Calculated properties

monoclinic Zn$_2$PuBr$_8$ [C2/m, no. 12]; r2SCAN+rVV10; ΔE$_f$ -1.2 eV/atom
rhombohedral PdNiF$_6$ [R$\bar{3}$, no. 148], ferromagnetic alignment; r2SCAN0; maximum local spin moment 1.791 μ_B